DFT results

Crystal; Symmetry; Theory; RMS Fermi speed [×10⁶ m/s]; ħω_ln [meV]; λ-weighted rms phonon frequency √⟨ω²⟩ [meV]; EPC constant λ × second moment of the phonon energy ⟨ω²⟩ [meV²]; Phonon energy at which the cumulative electron-phonon coupling λ(ω) reaches half its total [meV]; High-energy cut-off of the phonon spectrum [meV]
CaPb3; Pm-3m; PBEsol + spin-orbit coupling; 0.70; 6.9; 8.4; 29; 6.7; 19
Sm₂Pd₂Pb; P4/mbm; DFT-r2SCAN; 0.54; 8.7; 10; 41; 8.9; 20
Pt₂Te; P6₃/mmc; DFT-r2SCAN; 0.77; 11; 13; 79; 11; 24
TaTe₃; Cmcm; DFT-r2SCAN; 0.49; 10; 13; 82; 11; 23